DFT results

* As1 B3 Bi4 In2 (R3m, rhombohedral): DFT (PBEsol) cell volume (hexagonal axes) 713.2 Å³, number of formula units Z 3, volume per atom 23.77 Å³
* Mn2 O4 Zn1 (I4₁/amd, tetragonal): vdW-DF2 unit cell volume 327.3 Å³, number of formula units Z 4
* Bi2Se3 (R-3m): DFT (r2SCAN) unit cell volume (hexagonal axes) 414.3 Å³, number of formula units Z 3
* half-Heusler ErPdSb: BLYP cell volume V (12 atoms) 298.0 Å³, volume per atom 24.83 Å³